First-principles data

According to PBE, InCuSc2O4 in P-6m2 has a conventional cell volume (8 atoms) of 111.6 Å³. At the PET-MAD-S 1.6 (machine-learned potential) level, cubic potassium chlorostannate in Fm-3m, #225 shows a cell volume of 1001 Å³, a number of formula units Z of 4 and a volume per atom of 27.79 Å³. According to r2SCAN+SOC, ordered GaAs0.4Sb0.6 in R3m, #160 has a unit-cell volume (hexagonal axes) of 792.3 Å³, a number of atoms in the cell of 30 and a volume per atom of 26.41 Å³. At the PET-OMat-S (machine-learned potential) level, ZnCdSi2As4 in C2, #5 shows a cell volume (16 atoms) of 376.3 Å³ and a volume per atom of 23.52 Å³. According to PBEsol, Ru2Si in Fm-3m has a conventional cell volume (12 atoms) of 172.6 Å³. At the r2SCAN+U level, CeAl2CmO6 in Imm2, #44 shows a volume of the unit cell (20 atoms) of 213.4 Å³. At the AM05 level, GaB3P4 in P-43m, #215 shows a conventional cell volume (Z = 1) of 109.8 Å³. At the PBEsol level, elemental iron in Fm-3m, #225 shows a unit-cell volume of 40.08 Å³ and a number of atoms in the cell of 4.